Mg3Hf3NiPd5 (Cmm2, orthorhombic) | DFT (r2SCAN) | maximum distance from Mg to its first-shell neighbors 3.322 Å